Computed values

Task: estimate the r2SCAN result for CaMgAgSn2 in I-4m2.
Answer: calcium electric field gradient (Vzz) 0.73 ×10²¹ V/m², EFG asymmetry parameter η at the Ca site 0.00, magnitude of CQ(Ca) 0.719 MHz, highest pure quadrupole resonance frequency of calcium 0.154 MHz, magnesium electric field gradient (Vzz) -0.75 ×10²¹ V/m² and EFG asymmetry parameter η at the Mg site 0.00

Q: What does r2SCAN give for Ag3Mg9Sr in C2/m, No. 12?
A: The strontium electric field gradient (Vzz) is 0.93 ×10²¹ V/m², the EFG asymmetry parameter η at the Sr site is 0.71, the magnitude of CQ(Sr) is 6.88 MHz and the highest pure quadrupole resonance frequency of strontium is 1.10 MHz.